Calculated properties

* Zn₃AgCu₂ in P4/mmm: r²SCAN elastic modulus c11 143 GPa, elastic modulus c12 112 GPa, elastic modulus c13 120 GPa, elastic modulus c33 128 GPa, elastic modulus c44 81.4 GPa, elastic modulus c66 77.3 GPa
* Sr3Au2Al4 in C2/m: r²SCAN elastic modulus c46 -7.4 GPa
* CuMgSc₄ in P4/mmm: r²SCAN elastic modulus c11 115 GPa, elastic modulus c12 25.8 GPa, elastic modulus c13 46.3 GPa, elastic modulus c33 75.7 GPa, elastic modulus c44 50.3 GPa, elastic modulus c66 29.1 GPa
* Ag2Hg2Te3O12 in P21/c: r²SCAN elastic modulus c44 12.4 GPa, elastic modulus c55 34.6 GPa, elastic modulus c66 38.4 GPa, elastic modulus c15 15.2 GPa, elastic modulus c25 18.0 GPa, elastic modulus c35 8.8 GPa
* AgMg₄Y in P-62m: r²SCAN elastic modulus c11 60.7 GPa, elastic modulus c12 36.9 GPa, elastic modulus c13 48.0 GPa, elastic modulus c33 65.6 GPa, elastic modulus c44 40.9 GPa
* Sn₂Cu₂HfSc in P3m1: r²SCAN elastic modulus c11 202 GPa, elastic modulus c12 79.3 GPa, elastic modulus c13 59.5 GPa, elastic modulus c33 143 GPa, elastic modulus c44 74.3 GPa, elastic modulus c14 -0.3 GPa
* CaPtAl5 in P4/mmm: r²SCAN elastic modulus c11 201 GPa, elastic modulus c12 24.3 GPa, elastic modulus c13 45.6 GPa, elastic modulus c33 172 GPa, elastic modulus c44 64.9 GPa, elastic modulus c66 45.6 GPa
* V₆O₁₃ in C2/m: r2SCAN+U elastic modulus c44 62.1 GPa, elastic modulus c55 66.1 GPa, elastic modulus c66 54.1 GPa, elastic modulus c15 0.9 GPa, elastic modulus c25 -0.9 GPa, elastic modulus c35 9.3 GPa